Calculated properties

grattarolaite (Fe3O3(PO4)) in R3m, No. 160 (absolute temperature 300 K) was studied in r²SCAN+U, where its 3rd-order/2nd-order force ratio in percent for thermal displacements with classical statistics equals 15, its % of heat-carrying phonon scattering from 4ph processes equals 28 and its percentage of κ_lat carried by phonon coherences equals 9.